We ran HSE06 hybrid DFT on the point defect Al_{Zr} in ordered Hf0.5Zr0.5O2 in #65 (remark: further charges may be stable) and found that its transition level above valence band (+1/-1) is 0.70 eV and its transition level below conduction band (+1/-1) is 4.60 eV.
We ran TM on BeMgHgSe3 (beryllium magnesium mercury selenide) in #8 and found that its mean electron mass is 0.17 electron masses.
When CrLa2O2Se2 in #2 (T = 600 K) is calculated with r2SCAN meta-GGA, the lattice thermal conductivity within one 100 nm grain (a) is 1.6 W/(m K), the lattice thermal conductivity within one 100 nm grain (b) is 1.7 W/(m K) and the lattice thermal conductivity within one 100 nm grain (c) is 1.1 W/(m K).
When CsLiSrCl4 (cesium lithium strontium chloride) in #11 is calculated with r²SCAN+rVV10, the nearest neighbours (Li–Cl) is 2.28 Å, the nearest neighbours (Sr–Cl) is 2.88 Å and the nearest neighbours (Cs–Cl) is 3.34 Å.
We ran r²SCAN+rVV10 on the ordered Ba0.25Sr0.75S (111) surface in #123 (top layer half a layer of BaS, then SrS) and found that its surface energy is 0.64 J/m².
When the NASICON-type MnO24P6Ti4 (0001) surface (top layer Ti, then 3 O) is calculated with r²SCAN+U, the theoretical gap at face is 1.65 eV.
When Ag2BaHfS2Se2 in #5 is calculated with r2SCAN meta-GGA, the volume is 26.9 Å³ per atom.
We ran r2SCAN meta-GGA on ZrTaN3 in Pnma and found that its elastic constant (C11) is 409 GPa, its elastic constant (C12) is 165 GPa, its elastic constant (C13) is 192 GPa, its elastic constant (C22) is 628 GPa, its elastic constant (C23) is 157 GPa and its elastic constant (C33) is 363 GPa.
When CsBe2InF8 (cesium beryllium indium fluoride) in #12 is calculated with r2SCAN meta-GGA, the electron mass (along b) is 0.77 m_e, the electron mass (along a) is 0.86 m_e and the electron mass (normal to the ab plane) is 1.4 m_e.
We ran r2SCAN meta-GGA on cubic RbBH4 in F-43m and found that its energy above hull is 0.0 meV/atom, its cohesive energy is 3.16 eV/atom and its density is 2.00 g/cm³. Experiment gives RbBH4 (cubic, Fm-3m) a density of 1.92 g/cm³.
When Co2B (cobalt boride) in #140 is calculated with DFT (PBEsol), the plasma energy (carriers by spin, majority) is 3.8 eV, the states at Fermi level (carriers by spin, majority) is 0.26 per eV per atom, the electron phonon coupling lambda (carriers by spin, majority) is 0.23, the transport electron phonon coupling (carriers by spin, majority) is 0.25, the plasma energy (carriers by spin, minority) is 2.7 eV and the states at Fermi level (carriers by spin, minority) is 0.78 per eV per atom.
We ran r²SCAN+D3(BJ) on the point defect V_{F}^0 (site 6 of 6) in AuF12Sb2 in #2 (30-atom simulation cell, with respect to the elemental phases) (remark: doubtful: it includes the strain energy of another functional's geometry) and found that its defect formation energy is 2.78 eV.
We ran PET-OMat-S (machine-learned potential) on Al4AsPSb2 in #25 and found that its volume is 25.9 Å³ per atom.
When Ga2STe3Zn in #1 is calculated with r²SCAN+rVV10 and r²SCAN, the largest shear thickness coupling k2 is 0.4 %, the largest clamped film e31f is 0.10 C/m² and the largest harvesting figure is 0.09 GPa.
When ClH2I3Np2 in #156 is calculated with r²SCAN+rVV10, the theoretical least direct gap is 1.34 eV and the theoretical band gap with spin-orbit coupling is 1.14 eV.
We ran HSE06 hybrid DFT on CaCm(PO4)2 in #2 and found that its theoretical gap of one spin is 6.72 eV.